Calculated properties

## Ce2Zn6Ge3 (P-62m)
DFT (r2SCAN) results
hull distance: 0.0 meV atom⁻¹
cohesive energy: 3.06 eV per atom
total DOS at the Fermi energy: 0.16 per eV per atom
Sommerfeld constant without mass enhancement: 4.1 mJ/(mol K²)
D_calc: 7.15 g cm⁻³

## P2Se (P21/m)
r2SCAN+rVV10 results
vibrational contribution to the entropy at 50 K: 9.3 J/(mol K)
vibrational contribution to the entropy at 100 K: 27.3 J/(mol K)
vibrational contribution to the entropy at 200 K: 60.0 J/(mol K)
vibrational contribution to the entropy at 298 K: 84.6 J/(mol K)
vibrational contribution to the entropy at 600 K: 133.2 J/(mol K)
vibrational contribution to the entropy at 1000 K: 170.7 J/(mol K)

## ThRu3Si2 (P6/mmm)
DFT (r2SCAN) results
hull distance: 56 meV atom⁻¹
cohesive energy: 6.47 eV per atom
total DOS at the Fermi energy: 0.52 per eV per atom
Sommerfeld constant without mass enhancement: 7.32 mJ/(mol K²)
D_calc: 10 g cm⁻³
E_form (SOC): -0.775 eV per atom

## Co8NiIr (P3m1)
PBEsol+DMFT results
Sommerfeld coefficient γ: 150.4 mJ/(mol K²)

## a-Cu30Mg70
DFT (r2SCAN) results
remark: a learned potential made the glass
lattice vibrational entropy at room temperature: 3.90 k_B per atom
zero-point energy per atom: 33.6 meV atom⁻¹

## La2NiGe (Pnma)
DFT (r2SCAN) results
hull distance: 1 meV atom⁻¹
cohesive energy: 4.78 eV per atom
total DOS at the Fermi energy: 0.58 per eV per atom
Sommerfeld constant without mass enhancement: 5.52 mJ/(mol K²)
D_calc: 6.70 g cm⁻³

## Ag4AuSb (Pm)
DFT (r2SCAN) results
hull distance: 89 meV atom⁻¹
cohesive energy: 2.86 eV per atom
total DOS at the Fermi energy: 0.26 per eV per atom
Sommerfeld constant without mass enhancement: 3.72 mJ/(mol K²)
D_calc: 10.94 g cm⁻³
E_form (SOC): 0.052 eV per atom

## BaNb2O6 (C2221)
r2SCAN, quasi-harmonic to first order, at constant pressure, with the electrons' part, if any results
Cp(300 K) from r2SCAN: 176.4 J/(mol K)